First-principles data

Task: estimate the EAM (force field) result for MoPd2 (Cmcm, orthorhombic).
Answer: volume of the conventional unit cell (12 atoms) 191.0 Å³ and volume per atom 15.92 Å³

Q: What does PBEsol give for bismuth sesquioxide (P31c, trigonal)?
A: The cell volume (Z = 4) is 306.5 Å³.

Q: What does r2SCAN give for Al2PAs (Cm)?
A: The unit cell volume is 519.3 Å³ and the number of formula units Z is 6.

Task: estimate the PET-OMat-S (machine-learned potential) result for Hf2Zr3Ga (P-6m2, hexagonal).
Answer: conventional cell volume (Z = 1) 132.4 Å³

Task: estimate the SevenNet-0 (machine-learned potential) result for PbSbO2F (P2_1/m, monoclinic).
Answer: unit cell volume 194.6 Å³ and number of atoms in the cell 10

Q: What does Vashishta (force field) give for 6H-carborundum (P6_3mc, hexagonal)?
A: The unit cell volume (Z = 6) is 123.8 Å³ and the volume per atom is 10.31 Å³.

Task: estimate the r2SCAN result for silver(I) hexafluorophosphate (Fm-3m, cubic).
Answer: volume of the conventional unit cell 539.8 Å³ and number of atoms in the cell 32

Task: estimate the r2SCAN result for Be2Pb5S5Se2 (Cm, monoclinic).
Answer: unit cell volume 747.1 Å³ and number of formula units Z 2